Simulation summary

Ba₃Sc₄O₉ (R3̄m) by r²SCAN0 -> unit cell volume (hexagonal axes, 48 atoms) 682.6 Å³
Rb2NaAgTiS4 (C222) by MACE-MPA-0+D3(BJ) (machine-learned potential) -> unit cell volume 496.2 Å³, number of formula units Z 2, volume per atom 27.57 Å³
MgMnFe4O8 (R3m) by r²SCAN+U -> unit cell volume (hexagonal axes, 42 atoms) 458.6 Å³, volume per atom 10.92 Å³
VRu₃ (P6₃/mmc) by HSE06 -> unit cell volume 105.4 Å³, number of formula units Z 2, volume per atom 13.18 Å³
AgAlO₂ (P6₃/mmc) by SevenNet-l3i5 (machine-learned potential) -> unit cell volume 91.25 Å³, number of atoms in the cell 8
Ba₂NiPt₃Sb₄ (P4̄m2) by r²SCAN -> unit cell volume (10 atoms) 238.9 Å³, volume per atom 23.89 Å³
CrCo₂Ru (P4/mmm) by r²SCAN -> unit cell volume (4 atoms) 48.84 Å³, volume per atom 12.21 Å³
TiO (Pm3̄m) by r²SCAN+U -> unit cell volume (Z = 3) 68.40 Å³
InB₂N₃ (P3m1) by PBEsol -> unit cell volume 52.14 Å³, number of atoms in the cell 6, volume per atom 8.690 Å³
K₂HfH₆ (P6̄2m) by r²SCAN -> unit cell volume (9 atoms) 112.6 Å³
MnPt₂CoB₂ (Cm) by PBEsol -> unit cell volume (Z = 2) 127.6 Å³
AlRu₂B₂ (P4/mbm) by HSE03 -> unit cell volume 101.1 Å³, number of atoms in the cell 10
gray Se by rSCAN -> unit cell volume 86.11 Å³, number of atoms in the cell 3
Ti3Ru2Cu (P4/mmm) by PBEsol -> unit cell volume (6 atoms) 84.47 Å³
Sc3NiIn5 (P-62m) by r²SCAN -> unit cell volume 190.6 Å³, number of formula units Z 1
Fe₄Co₃ (C2/m) by r²SCAN -> unit cell volume 160.2 Å³, number of atoms in the cell 14
SrAuCd (Pnma) by r²SCAN -> unit cell volume (Z = 4) 312.7 Å³, volume per atom 26.06 Å³
Cu₃Ru₄O₁₂ (Im3̄) by r²SCAN+U -> unit cell volume 398.2 Å³, number of atoms in the cell 38
CdGeP₂S₆ (P3) by r²SCAN+D4 -> unit cell volume 221.2 Å³, number of atoms in the cell 10
TiWSSe₃ (P3m1) by r²SCAN+rVV10 -> unit cell volume 124.2 Å³, number of atoms in the cell 6
InSiPS (Pmn2₁) by r²SCAN+rVV10 -> unit cell volume (8 atoms) 188.2 Å³
AuCl (P4₂/ncm) by MACE-MPA-0+D3(BJ) (machine-learned potential) -> unit cell volume 204.4 Å³, number of atoms in the cell 8
Dy₃Sc₂Ga₃O₁₂ (I4₁/acd) by r²SCAN -> unit cell volume (160 atoms) 1941 Å³, volume per atom 12.13 Å³
PtB (P3̄m1) by MS0 -> unit cell volume 45.20 Å³, number of atoms in the cell 4
YNaO₂ (C2/m) by PBEsol (remark: doubtful: it relaxed to a cell whose proportions differ from the given one's by over 8%) -> unit cell volume (8 atoms) 109.3 Å³
Ruddlesden–Popper Sr₃Ru₂O₇ (I4/mmm) by r²SCAN -> unit cell volume (24 atoms) 315.1 Å³
IrB₂ (Pmmn) by LDA -> unit cell volume (Z = 2) 55.70 Å³, volume per atom 9.284 Å³
layered antiperovskite Li7O2Br3 (I4/mmm) by PBE -> unit cell volume 364.8 Å³, number of formula units Z 2, volume per atom 15.20 Å³
KBi (Imma) by vdW-DF-cx -> unit cell volume 272.6 Å³, number of formula units Z 4
zinc-blende GeC (F4̄3m) by r²SCAN -> unit cell volume (Z = 4) 95.48 Å³
KAlF₄ (Cmmm) by SevenNet-0+D3(BJ) (machine-learned potential) -> unit cell volume 176.1 Å³, number of formula units Z 2
Lu₄Ir₂AgAuC₂ (I4/mmm) by vdW-DF2 -> unit cell volume (20 atoms) 393.1 Å³, volume per atom 19.66 Å³